Task: estimate the r2SCAN result for the cerium iridium silicide CeIr₃Si₂ (No. 74).
Answer: formation energy -1.02 eV/atom